Computed values

HfSTe (space group Pnma) | r²SCAN | conventional cell volume: 343.4 Å³ | number of atoms in the cell: 12